Task: estimate the PBEsol result for PbCaTl₂Br₆ in Fm-3m.
Answer: cell volume V 1483 Å³ and number of atoms in the cell 40

Task: estimate the HSE06 result for Ba3In2P4 in C2/c.
Answer: cell volume V (36 atoms) 1088 Å³